## La2MnN3 in Immm
DFT-r2SCAN results
distance to the next valence band of its spin: 0.03 eV

## beta-NaFeO2-type magnesium silicon nitride
ensemble Monte Carlo (on r2SCAN's valleys corrected by HSE06) results
fall of the electrons' velocity between the field of its maximum and twice that field: 36 %
maximum drift velocity of electrons: 2.19 10⁷ cm/s
field at which electrons reach 90% of their maximum velocity: 290 kV/cm
electron mobility along the field by Monte Carlo: 480 cm²/(V s)
field at the electrons' peak velocity: 460 kV/cm
mean energy of electrons at 100 kV/cm: 0.069 eV

## Sc3PdGa3 in C2/m
r2SCAN, from the optical spectrum results
plasma energy of the free electrons: 2.82 eV

## CdBeO2 in Pna21, at 600 kelvin
DFT-r2SCAN results
cubic forces at classical thermal displacements percent of harmonic: 23
four phonon percent of heat carrying phonons scattering: 12
tunnelling percent of conductivity: 20

## Cd(OH)2 in P-3m1
r2SCAN+rVV10 results
shear modulus: 27 GPa
Young's modulus: 69 GPa

## Sm(HSeO3)(SeO3)·2H2O in P212121
r2SCAN+rVV10 results
electron mass within layers: 2.5 m_e
electron density of states mass: 7.1 m_e
effective density of conduction states at 300 K: 4.8e+20 per cm³
distance to the next conduction band: 0.00 eV
hole mass: 9.7 m_e
hole mass within layers: 7.8 m_e

## calcium chromate (CaCrO4) in I41/amd
DFT-r2SCAN results
elastic constant (C11): 150 GPa
elastic constant (C12): 22.6 GPa
elastic constant (C13): 47.9 GPa
elastic constant (C33): 193 GPa
elastic constant (C44): 35.2 GPa
elastic constant (C66): 7.3 GPa

## Zr2TaIr3 in Immm
DFT-r2SCAN results
field gradient Vzz (Zr): 1.74 ×10²¹ V/m²
field gradient's asymmetry (Zr): 0.86
quadrupole coupling size (Zr): 7.39 MHz
highest NQR line (Zr): 2.00 MHz
field gradient Vzz (Ta): 11.0 ×10²¹ V/m²